We ran DFT (r2SCAN) on Br4 Cs2 Pd1 (space group C2/m) and found that its mass density is 3.96 g cm⁻³, its formation energy ΔEcp relative to the most competing phases is 28 meV atom⁻¹ and its cohesion energy is 2.91 eV per atom. When cotunnite-type SrH2 (space group Pnma) is calculated with r²SCAN+rVV10, the mass density is 3.39 g cm⁻³, the formation energy ΔEcp relative to the most competing phases is -594 meV atom⁻¹ and the cohesion energy is 2.89 eV per atom. Experiment gives it a density of 3.27 g/cm³ (distorted PbCl2 type) and a cohesive energy of 2.69 eV per atom. When Ca1 O6 Sr1 Ti2 (space group Pmn2₁) (NSP calculation) is calculated with r²SCAN+rVV10, the mass density is 4.62 g cm⁻³ and the cohesion energy is 6.61 eV per atom. When Cl1 O1 Tl1 (space group Pmmn) is calculated with r²SCAN+rVV10, the mass density is 6.78 g cm⁻³, the formation energy ΔEcp relative to the most competing phases is -1 meV atom⁻¹ and the cohesion energy is 3.06 eV per atom. When cotunnite-type BaBrCl is calculated with DFT (r2SCAN), the mass density is 4.43 g cm⁻³, the formation energy ΔEcp relative to the most competing phases is -18 meV atom⁻¹ and the cohesion energy is 4.34 eV per atom. In the lab, BaBrCl (Pnma) shows a density of 4.5 g/cm³ (Eu-doped). We ran r²SCAN+rVV10 on B2SeS2 (space group P21/m) and found that its mass density is 2.50 g cm⁻³, its formation energy ΔEcp relative to the most competing phases is 41 meV atom⁻¹ and its cohesion energy is 4.64 eV per atom. When Co1 Pr1 Si3 (space group I4mm) is calculated with DFT (r2SCAN), the mass density is 5.75 g cm⁻³, the formation energy ΔEcp relative to the most competing phases is 8 meV atom⁻¹ and the density of states at the Fermi energy is 0.35 per eV per atom. When In3NPAs (space group Cm) is calculated with DFT-PBEsol, the mass density is 5.689 g cm⁻³, the mean NN distance is 2.338 angstrom, the cell length a is 20.83 angstrom, the lattice parameter b is 3.951 angstrom, the lattice constant c is 6.984 angstrom and the β (conventional cell) is 109.4 deg. When Al1 Ca1 Ir3 Lu1 (space group P6̄m2) is calculated with DFT (r2SCAN), the mass density is 13.02 g cm⁻³, the formation energy ΔEcp relative to the most competing phases is 14 meV atom⁻¹, the cohesion energy is 6.03 eV per atom and the density of states at the Fermi energy is 0.82 per eV per atom. When GeSb2Se4 (space group R-3m) is calculated with DFT (r2SCAN), the mass density is 5.59 g cm⁻³, the formation energy ΔEcp relative to the most competing phases is 43 meV atom⁻¹ and the cohesion energy is 2.96 eV per atom. We ran DFT (r2SCAN) on As4 Cd2 Hg1 La2 (space group P3m1) and found that its mass density is 6.79 g cm⁻³, its formation energy ΔEcp relative to the most competing phases is 10 meV atom⁻¹, its cohesion energy is 3.33 eV per atom and its density of states at the Fermi energy is 0.04 per eV per atom. We ran DFT-PBE on Rh3 Ti1 (space group P6₃/mmc) and found that its mass density is 10.36 g cm⁻³, its cohesion energy is 6.22 eV per atom and its density of states at the Fermi energy is 0.85 per eV per atom. Measurements on Rh3 Ti1 (Pm-3m) find a density of 10.51 g/cm³. When F3 Ge1 Tl1 (space group Cm) is calculated with rev-vdW-DF2, the mass density is 5.55 g cm⁻³ and the formation energy ΔEcp relative to the most competing phases is 31 meV atom⁻¹. We ran r²SCAN+U+rVV10 on Cl6 Cs2 K1 Mn1 (space group I4/mmm) and found that its mass density is 3.16 g cm⁻³ and its formation energy ΔEcp relative to the most competing phases is 13 meV atom⁻¹. When Ag1 I3 Pb1 (space group P3̄1m) is calculated with r²SCAN+rVV10, the mass density is 6.00 g cm⁻³ and the cohesion energy is 2.65 eV per atom. When tetragonal Sr₂NiWO₆ is calculated with DFT (r2SCAN), the mass density is 6.99 g cm⁻³. Experiment gives Sr2NiWO6 (tetragonal double perovskite, I4/m) a density of 6.97 g/cm³ (powder, nanostructure, 292 K, X-ray density, nanocrystalline, 49 nm crystallites, XRD Rietveld refinement). When NbSe2Cl2 (space group P-1) is calculated with r²SCAN+rVV10, the mass density is 4.49 g cm⁻³, the formation energy ΔEcp relative to the most competing phases is -9 meV atom⁻¹ and the cohesion energy is 4.13 eV per atom. We ran DFT (r2SCAN) on NaRhSeS (space group P3m1) and found that its mass density is 5.15 g cm⁻³ and its cohesion energy is 3.89 eV per atom. When As1 Cl1 F8 S1 (space group P2₁) is calculated with r²SCAN+D4, the mass density is 2.97 g cm⁻³ and the formation energy ΔEcp relative to the most competing phases is 10 meV atom⁻¹. When Co6 H1 (space group C2/m) is calculated with DFT (r2SCAN), the mass density is 8.72 g cm⁻³, the cohesion energy is 4.33 eV per atom and the density of states at the Fermi energy is 0.60 per eV per atom. When As2 Nb1 (space group C2/m) is calculated with DFT (r2SCAN), the mass density is 7.38 g cm⁻³, the formation energy ΔEcp relative to the most competing phases is -80 meV atom⁻¹, the cohesion energy is 4.67 eV per atom and the density of states at the Fermi energy is 0.07 per eV per atom. Measurements on it find a density of 7.41 g/cm³ (monoclinic). We ran DFT (r2SCAN) on B1 Ni1 V1 (space group Cmcm) and found that its mass density is 7.04 g cm⁻³, its formation energy ΔEcp relative to the most competing phases is 43 meV atom⁻¹, its cohesion energy is 5.75 eV per atom and its density of states at the Fermi energy is 0.61 per eV per atom. We ran DFT (r2SCAN) on Ca1 F12 P2 (space group R3̄) and found that its mass density is 2.74 g cm⁻³, its formation energy ΔEcp relative to the most competing phases is 10 meV atom⁻¹ and its cohesion energy is 4.38 eV per atom. We ran r²SCAN+rVV10 on Cr1 I1 S1 (space group Pmmn) and found that its mass density is 4.56 g cm⁻³, its formation energy ΔEcp relative to the most competing phases is 11 meV atom⁻¹ and its cohesion energy is 3.62 eV per atom.